## VMoF6 (space group P4/mmm)
r2SCAN meta-GGA results
remark: doubtful: two programs disagree under PBEsol; other calculations of this phase find no net moment
magnetic moment per formula unit: 5.00 μB

## Ca<sub>3</sub>Ni<sub>3</sub>PdO<sub>8</sub> (space group R-3m)
r2SCAN+U results
magnetic moment per formula unit: 0.00 μB